Nb₃Li₂O₆H [P6̄m2, hexagonal] by r2SCAN → unit cell volume (12 atoms) 113.3 Å³
Hg₂Cd₂Te₃S [P1, triclinic] by mBEEF → unit cell volume 261.3 Å³, number of formula units Z 1
Al₄CuIr [I422, tetragonal] by PET-OMat-S (machine-learned potential) → unit cell volume (12 atoms) 185.9 Å³, volume per atom 15.49 Å³
H₂SnWO₆ [R3̄, rhombohedral] by PET-OMAD-S (machine-learned potential) → unit cell volume (hexagonal axes, 30 atoms) 266.1 Å³
FeMn₂Ta₃ [P4/mmm, tetragonal] by MACE-MPA-0 (machine-learned potential) → unit cell volume (6 atoms) 85.95 Å³
Co3NiSi2 [Amm2] by PBEsol → unit cell volume (Z = 2) 125.2 Å³
CsGeBr₃ [Cmcm, orthorhombic] by r2SCAN+rVV10 → unit cell volume (20 atoms) 679.2 Å³
CuPbI₃ [C2/m, monoclinic] by r2SCAN+rVV10 → unit cell volume (Z = 4) 730.6 Å³, volume per atom 36.53 Å³
SbNbAs₂Cl₂ [P3m1, trigonal] by PBE+D3(BJ) → unit cell volume (Z = 1) 135.2 Å³, volume per atom 22.53 Å³
NbTiB₂ [Amm2, orthorhombic] by r2SCAN → unit cell volume (Z = 2) 88.00 Å³, volume per atom 11.00 Å³
Au₄Pd₄RuBa₃ [P2, monoclinic] by PET-OMat-S (machine-learned potential) → unit cell volume (24 atoms) 529.4 Å³
NaNbTeO6 [R3] by r2SCAN → unit cell volume (hexagonal axes) 332.9 Å³, number of formula units Z 3, volume per atom 12.33 Å³